Calculated properties

| Compound | Space group | Functional | Remark | Bulk over shear modulus | Longitudinal sound speed [km/s] | Transverse sound speed [km/s] | Mean sound speed [km/s] | Debye temperature [K] | Minimum lattice thermal conductivity [W/(m K)] |
|---|---|---|---|---|---|---|---|---|---|
| Ti3VRh2 | P4/mmm | r2SCAN | metallic, and in good metals electrons carry most of the heat | 2.77 | 5.89 | 2.91 | 3.27 | 396 | 1.1 |